Simulation summary

Compound; Space group; System; Method; avg. mh* at the G0W0 level [m0]
Cd2ZnS3; #44; start: r²SCAN, carriers: holes; G₀W₀@r2SCAN, with spin-orbit coupling where it matters, averaged at 300 K; 0.74